Formula & Functional & Remark & Conduction band lineup (film measured from the substrate) [eV] & experimental value \\
\hline
tetragonal copper gallium diselenide (110)/cubic zinc selenide (110) heterointerface & r²SCAN+rVV10 with dielectric-dependent hybrid r²SCAN band edges & this method missed its lab check & -0.39 & - \\
zinc-blende zinc telluride (110)/cubic indium phosphide (110) heterointerface & HSE & this method missed its lab check & 0.98 & - \\
cubic germanium(110)/cubic indium phosphide (110) heterointerface & r²SCAN+rVV10 with dielectric-dependent hybrid r²SCAN band edges & this method missed its lab check & -0.03 & the interface of Ge with InP: conduction band offset = 0.04 eV (Ge's edge is the higher, (110) face, amorphous Ge on InP(110), photoemission) \\
tetragonal zinc tin phosphide (101)/tetragonal copper indium sulfide (101) heterointerface, fit 2 & HSE & this method missed its lab check & 0.79 & - \\
cubic gallium antimonide (100)/cubic cadmium selenide (100) heterointerface, fit 3 & r²SCAN+rVV10 with HSE06 band edges & this method missed its lab check & 0.36 & - \\